Simulation summary

La3LuO6 in P3m1, no. 156 by DFT (LDA) → cell volume V (Z = 1) 147.2 Å³, volume per atom 14.72 Å³
Ba2PtSb2 in C2/m, no. 12 by r²SCAN+rVV10 → volume of the unit cell 665.8 Å³, number of atoms in the cell 20, volume per atom 33.29 Å³
TaNb3 in Fm-3m, no. 225 by MACE-MPA-0 (machine-learned potential) → unit cell volume 292.4 Å³, number of formula units Z 4
In3Sn4 in C2/m, no. 12 by PET-OMAD-S (machine-learned potential) → unit cell volume 398.6 Å³, number of formula units Z 2, volume per atom 28.47 Å³
CuAu-ordered Ga2AsSb in P-4m2 by MACE-MPA-0 (machine-learned potential) → volume of the conventional unit cell (4 atoms) 106.9 Å³
Pd3Se4 in Fd-3m, no. 227 by DFT (r2SCAN) → unit cell volume (56 atoms) 1173 Å³
Ga3AlAsN3 in Pm, no. 6 by HISS → cell volume (Z = 1) 107.4 Å³, volume per atom 13.42 Å³
Mg3Zn5S3O2SeTe2 in Pmm2 by DFT-PBEsol → volume of the conventional unit cell (16 atoms) 324.6 Å³, volume per atom 20.29 Å³
Mg3PdAl3Ge2 in P-62m by DFT (r2SCAN) → unit cell volume 157.7 Å³, number of formula units Z 1, volume per atom 17.52 Å³
1T-PtSe2 in P-3m1, no. 164 by HSE06+D3(BJ) (remark: doubtful: it relaxed to a cell whose proportions differ from the given one's by over 8%) → volume of the unit cell (Z = 1) 57.23 Å³, volume per atom 19.08 Å³
SnTe in R-3m, no. 166 by r²SCAN+rVV10 → cell volume V (hexagonal axes, 12 atoms) 403.8 Å³, volume per atom 33.65 Å³
marcasite FeS2 by DFT-PBEsol → volume of the unit cell (Z = 2) 77.88 Å³
C28H16N4O2S2 in P-1 by r²SCAN+rVV10 → cell volume V 545.5 Å³, number of atoms in the cell 52
Ga4PN2As in Amm2, no. 38 by DFT-PBEsol → unit-cell volume (Z = 2) 254.1 Å³, volume per atom 15.88 Å³
Mn2NiAl3 in P4/mmm, no. 123 by DFT-PBEsol → unit-cell volume (Z = 1) 74.04 Å³, volume per atom 12.34 Å³
SrAl in Cmcm, no. 63 by SG4 → unit cell volume 261.3 Å³, number of atoms in the cell 8, volume per atom 32.66 Å³
Hf2ZrNbN4 in Cmmm, no. 65 by DFT-PBEsol → unit cell volume 180.2 Å³, number of formula units Z 2
calcium-ferrite-type CaGa2O4 by PBE0 → cell volume V 287.0 Å³, number of atoms in the cell 28
Sn3SSeTe in I4mm, no. 107 by MACE-MPA-0 (machine-learned potential) → volume of the unit cell 348.1 Å³, number of formula units Z 2, volume per atom 29.01 Å³
PbSi4C5 in I-4, no. 82 by PET-MAD-S 1.6 (machine-learned potential) → unit-cell volume 233.2 Å³, number of formula units Z 2
Na2YBiTe4 in P2/m by PET-OMat-S (machine-learned potential) → unit cell volume (8 atoms) 263.9 Å³
CsGeB3O7 in Pna21, no. 33 by r²SCAN+D4 → unit cell volume 651.4 Å³, number of atoms in the cell 48, volume per atom 13.57 Å³
tetragonal GeO2 by DFT-PBE → unit cell volume 58.49 Å³, number of atoms in the cell 6
In2PSb in P3m1, no. 156 by DFT-PBE → unit cell volume 125.2 Å³, number of formula units Z 1, volume per atom 31.31 Å³
Nb3W3C5 in Cm, no. 8 by PET-OMAD-S (machine-learned potential) → unit cell volume (Z = 2) 247.3 Å³
monoclinic Y2MoO6 by DFT (r2SCAN) → volume of the conventional unit cell (72 atoms) 918.0 Å³, volume per atom 12.75 Å³
LiNbVF6 in P42nm, no. 102 by DFT (r2SCAN) → volume of the conventional unit cell 208.6 Å³, number of formula units Z 2
NaCo3CrS5 in R3m, no. 160 by DFT (r2SCAN) → conventional cell volume (hexagonal axes, 30 atoms) 538.5 Å³
ReMoTe4 in P-6m2, no. 187 by rev-vdW-DF2 → unit-cell volume 153.3 Å³, number of atoms in the cell 6
CrUMoO6 in P-31c, no. 163 by r²SCAN+U → volume of the conventional unit cell (18 atoms) 215.8 Å³
LaY2MgO in P4/mmm, no. 123 by DFT (r2SCAN) → volume of the conventional unit cell (Z = 1) 120.3 Å³
Cd21Se22S in P-1 by hybrid DFT (HSE06) → conventional cell volume 1037 Å³, number of formula units Z 1, volume per atom 23.56 Å³